Computed values

Hf4NbS8Te2 (P3m1)
functional: r2SCAN+rVV10
unit cell volume: 349.9 Å³
number of formula units Z: 1
volume per atom: 23.33 Å³

monoclinic Ba3SrLa2O6 (C2)
functional: DFT-PBEsol
unit-cell volume: 441.2 Å³
number of atoms in the cell: 24

tetragonal Li2BrClF8 (P-4)
functional: DFT-r2SCAN
cell volume (12 atoms): 176.9 Å³

AgCN (R3m)
functional: r2SCAN+rVV10
cell volume V (hexagonal axes): 150.7 Å³
number of formula units Z: 3

trigonal KErSnCl6 (P312)
functional: r2SCAN+rVV10
unit cell volume: 279.3 Å³
number of atoms in the cell: 9
volume per atom: 31.03 Å³

rhombohedral Zr2CO (R3m)
functional: DFT-PBEsol
conventional cell volume (hexagonal axes): 149.8 Å³
number of atoms in the cell: 12

antifluorite sodium monosulfide (Fm-3m)
functional: WC
unit cell volume (Z = 4): 277.0 Å³
volume per atom: 23.09 Å³

hexagonal TaHf2AlB8 (P6/mmm)
functional: AM05
unit-cell volume: 110.7 Å³
number of formula units Z: 1
volume per atom: 9.225 Å³

hexagonal W2Be2C3 (P6_3/mmc)
functional: DFT-r2SCAN
conventional cell volume: 490.6 Å³
number of formula units Z: 8

orthorhombic distrontium copper trioxide (Immm)
functional: DFT-HSE06
unit cell volume (Z = 2): 173.8 Å³
volume per atom: 14.48 Å³

BaMgAl3 (F222)
functional: DFT (LDA)
conventional cell volume (Z = 4): 476.3 Å³
volume per atom: 23.82 Å³

orthorhombic VPd (Pmma)
functional: DFT-r2SCAN
unit cell volume (4 atoms): 56.27 Å³